At the HSE06 with spin–orbit coupling level, CdMgS (6.25% Cd)/Zn₀.₃₇₅Mg₀.₆₂₅S₀.₉₃₇₅Se₀.₀₆₂₅, pseudomorphic on GaAs(001) shows a CBM of Zn₀.₃₇₅Mg₀.₆₂₅S₀.₉₃₇₅Se₀.₀₆₂₅ relative to Cd₀.₀₆₂₅Mg₀.₉₃₇₅S of -0.093 eV, a VBM of Cd₀.₀₆₂₅Mg₀.₉₃₇₅S relative to Zn₀.₃₇₅Mg₀.₆₂₅S₀.₉₃₇₅Se₀.₀₆₂₅ of -0.449 eV, a calculated band gap E_g of Cd₀.₀₆₂₅Mg₀.₉₃₇₅S of 4.288 eV and a calculated band gap E_g of Zn₀.₃₇₅Mg₀.₆₂₅S₀.₉₃₇₅Se₀.₀₆₂₅ of 3.745 eV.

According to HSE06 with spin–orbit coupling, In₀.₀₆₂₅Al₀.₉₃₇₅As₀.₇₅P₀.₂₅/AlGaAs (81.25% Al), pseudomorphic on Al₀.₈₁₂₅Ga₀.₁₈₇₅As(110) has a CBM of Al₀.₈₁₂₅Ga₀.₁₈₇₅As relative to In₀.₀₆₂₅Al₀.₉₃₇₅As₀.₇₅P₀.₂₅ of 0.141 eV, a VBM of In₀.₀₆₂₅Al₀.₉₃₇₅As₀.₇₅P₀.₂₅ relative to Al₀.₈₁₂₅Ga₀.₁₈₇₅As of -0.145 eV, a calculated band gap E_g of In₀.₀₆₂₅Al₀.₉₃₇₅As₀.₇₅P₀.₂₅ of 1.986 eV and a calculated band gap E_g of Al₀.₈₁₂₅Ga₀.₁₈₇₅As of 1.982 eV.

According to HSE06 with spin–orbit coupling, GaAsSb (93.75% Sb)/InAs, pseudomorphic on GaSb(001) has a CBM of InAs relative to GaAs₀.₀₆₂₅Sb₀.₉₃₇₅ of -0.788 eV, a VBM of GaAs₀.₀₆₂₅Sb₀.₉₃₇₅ relative to InAs of 0.550 eV, a calculated band gap E_g of GaAs₀.₀₆₂₅Sb₀.₉₃₇₅ of 0.500 eV and a calculated band gap E_g of InAs of 0.263 eV.

At the HSE06 with spin–orbit coupling level, In₀.₉₃₇₅Al₀.₀₆₂₅As₀.₃₁₂₅P₀.₆₈₇₅/Hg₀.₂₅Zn₀.₇₅Se₀.₂₅Te₀.₇₅, pseudomorphic on InAs₀.₅P₀.₅(110) (remark: this method failed a lab check: barrier for electrons) shows a CBM of Hg₀.₂₅Zn₀.₇₅Se₀.₂₅Te₀.₇₅ relative to In₀.₉₃₇₅Al₀.₀₆₂₅As₀.₃₁₂₅P₀.₆₈₇₅ of 0.451 eV.

According to HSE06 with spin–orbit coupling, Ge0.875Sn0.125/Si0.09375Ge0.78125Sn0.125 on Ge0.9Sn0.1(001) has a CBM of Si₀.₀₉₃₇₅Ge₀.₇₈₁₂₅Sn₀.₁₂₅ relative to Ge₀.₈₇₅Sn₀.₁₂₅ of 0.177 eV, a VBM of Ge₀.₈₇₅Sn₀.₁₂₅ relative to Si₀.₀₉₃₇₅Ge₀.₇₈₁₂₅Sn₀.₁₂₅ of 0.0838 eV, a calculated band gap E_g of Ge₀.₈₇₅Sn₀.₁₂₅ of 0.280 eV and a calculated band gap E_g of Si₀.₀₉₃₇₅Ge₀.₇₈₁₂₅Sn₀.₁₂₅ of 0.542 eV.

At the HSE06 with spin–orbit coupling level, GaAsSb (81.25% Sb)/InAs, pseudomorphic on Al₀.₈₁₂₅Ga₀.₁₈₇₅Sb(001) shows a CBM of InAs relative to GaAs₀.₁₈₇₅Sb₀.₈₁₂₅ of -0.585 eV, a VBM of GaAs₀.₁₈₇₅Sb₀.₈₁₂₅ relative to InAs of 0.509 eV, a calculated band gap E_g of GaAs₀.₁₈₇₅Sb₀.₈₁₂₅ of 0.268 eV and a calculated band gap E_g of InAs of 0.193 eV.

According to a dielectric-dependent hybrid with spin–orbit coupling, β-Al₁.₅In₀.₂₅Ga₀.₂₅O₃/β-Al₁.₂₅In₀.₂₅Ga₀.₅O₃, pseudomorphic on β-Ga₂O₃(010) has a CBM of β-Al₁.₂₅In₀.₂₅Ga₀.₅O₃ relative to β-Al₁.₅In₀.₂₅Ga₀.₂₅O₃ of -0.210 eV, a calculated band gap E_g of β-Al₁.₅In₀.₂₅Ga₀.₂₅O₃ of 6.176 eV and a calculated band gap E_g of β-Al₁.₂₅In₀.₂₅Ga₀.₅O₃ of 5.919 eV.

According to HSE06 with spin–orbit coupling, In0.1875Al0.8125As0.1875Sb0.8125/In0.4375Al0.5625Sb on In0.1875Ga0.8125Sb(001) has a CBM of In₀.₄₃₇₅Al₀.₅₆₂₅Sb relative to In₀.₁₈₇₅Al₀.₈₁₂₅As₀.₁₈₇₅Sb₀.₈₁₂₅ of 0.027 eV, a VBM of In₀.₁₈₇₅Al₀.₈₁₂₅As₀.₁₈₇₅Sb₀.₈₁₂₅ relative to In₀.₄₃₇₅Al₀.₅₆₂₅Sb of -0.243 eV, a calculated band gap E_g of In₀.₁₈₇₅Al₀.₈₁₂₅As₀.₁₈₇₅Sb₀.₈₁₂₅ of 1.397 eV and a calculated band gap E_g of In₀.₄₃₇₅Al₀.₅₆₂₅Sb of 1.181 eV.

At the HSE06 with spin–orbit coupling level, InAlAs (75% In)/In₀.₈₁₂₅Ga₀.₁₈₇₅As₀.₆₈₇₅P₀.₃₁₂₅, pseudomorphic on InP(110) shows a CBM of In₀.₈₁₂₅Ga₀.₁₈₇₅As₀.₆₈₇₅P₀.₃₁₂₅ relative to In₀.₇₅Al₀.₂₅As of -0.173 eV, a VBM of In₀.₇₅Al₀.₂₅As relative to In₀.₈₁₂₅Ga₀.₁₈₇₅As₀.₆₈₇₅P₀.₃₁₂₅ of 0.026 eV, a calculated band gap E_g of In₀.₇₅Al₀.₂₅As of 0.900 eV and a calculated band gap E_g of In₀.₈₁₂₅Ga₀.₁₈₇₅As₀.₆₈₇₅P₀.₃₁₂₅ of 0.753 eV.

According to HSE06 with spin–orbit coupling, GaAs0.9375Sb0.0625/In0.3125Ga0.6875P on GaAs(001) has a CBM of In₀.₃₁₂₅Ga₀.₆₈₇₅P relative to GaAs₀.₉₃₇₅Sb₀.₀₆₂₅ of 0.319 eV, a VBM of GaAs₀.₉₃₇₅Sb₀.₀₆₂₅ relative to In₀.₃₁₂₅Ga₀.₆₈₇₅P of 0.508 eV, a calculated band gap E_g of GaAs₀.₉₃₇₅Sb₀.₀₆₂₅ of 1.133 eV and a calculated band gap E_g of In₀.₃₁₂₅Ga₀.₆₈₇₅P of 1.960 eV.

At the HSE06 with spin–orbit coupling level, ZnSeTe (6.25% Te)/HgZnS (62.5% Hg), pseudomorphic on ZnSe₀.₉₃₇₅Te₀.₀₆₂₅(001) shows a CBM of Hg₀.₆₂₅Zn₀.₃₇₅S relative to ZnSe₀.₉₃₇₅Te₀.₀₆₂₅ of -1.216 eV, a VBM of ZnSe₀.₉₃₇₅Te₀.₀₆₂₅ relative to Hg₀.₆₂₅Zn₀.₃₇₅S of 0.260 eV, a calculated band gap E_g of ZnSe₀.₉₃₇₅Te₀.₀₆₂₅ of 2.180 eV and a calculated band gap E_g of Hg₀.₆₂₅Zn₀.₃₇₅S of 1.224 eV.

According to HSE06 with spin–orbit coupling, Ge0.875Sn0.125/Si0.4375Ge0.5625 on Si0.4375Ge0.5625(001) has a CBM of Si₀.₄₃₇₅Ge₀.₅₆₂₅ relative to Ge₀.₈₇₅Sn₀.₁₂₅ of -0.0739 eV, a VBM of Ge₀.₈₇₅Sn₀.₁₂₅ relative to Si₀.₄₃₇₅Ge₀.₅₆₂₅ of 0.714 eV and a calculated band gap E_g of Si₀.₄₃₇₅Ge₀.₅₆₂₅ of 0.958 eV.

At the HSE06 with spin–orbit coupling level, InGaAs (12.5% In)/InAlAs (12.5% In), pseudomorphic on In₀.₁₂₅Ga₀.₈₇₅As(001) shows a CBM of In₀.₁₂₅Al₀.₈₇₅As relative to In₀.₁₂₅Ga₀.₈₇₅As of 0.437 eV, a VBM of In₀.₁₂₅Ga₀.₈₇₅As relative to In₀.₁₂₅Al₀.₈₇₅As of 0.462 eV, a calculated band gap E_g of In₀.₁₂₅Ga₀.₈₇₅As of 1.05 eV and a calculated band gap E_g of In₀.₁₂₅Al₀.₈₇₅As of 1.95 eV.

According to a dielectric-dependent hybrid with spin–orbit coupling, PbZr₀.₅Ti₀.₅O₃/LaAl₀.₂₅Lu₀.₇₅O₃, pseudomorphic on LaInO₃(001) (remark: this method failed a lab check: barrier for electrons) has a CBM of LaAl₀.₂₅Lu₀.₇₅O₃ relative to PbZr₀.₅Ti₀.₅O₃ of 2.752 eV.

At the a dielectric-dependent hybrid with spin–orbit coupling level, Ba0.5Pb0.5Zr0.25Hf0.75O3/SrZrO3 on BaSnO3(001) (remark: this method failed a lab check: barrier for electrons) shows a CBM of SrZrO₃ relative to Ba₀.₅Pb₀.₅Zr₀.₂₅Hf₀.₇₅O₃ of 0.622 eV.

According to HSE06 with spin–orbit coupling, MgSeTe (56.25% Te)/CdSeTe (6.25% Te), pseudomorphic on Zn₀.₈₁₂₅Mg₀.₁₈₇₅Te(001) has a CBM of CdSe₀.₉₃₇₅Te₀.₀₆₂₅ relative to MgSe₀.₄₃₇₅Te₀.₅₆₂₅ of -1.463 eV, a VBM of MgSe₀.₄₃₇₅Te₀.₅₆₂₅ relative to CdSe₀.₉₃₇₅Te₀.₀₆₂₅ of -0.097 eV, a calculated band gap E_g of MgSe₀.₄₃₇₅Te₀.₅₆₂₅ of 2.859 eV and a calculated band gap E_g of CdSe₀.₉₃₇₅Te₀.₀₆₂₅ of 1.299 eV.